Q: What does r2SCAN give for monoclinic Na2InScSeS3 (Pm, No. 6)?
A: The cell volume (8 atoms) is 170.7 Å³.

Q: What does PET-MAD-S 1.6+D3(BJ) (machine-learned potential) give for wurtzite GaN (P63mc)?
A: The cell volume is 45.07 Å³ and the number of atoms in the cell is 4.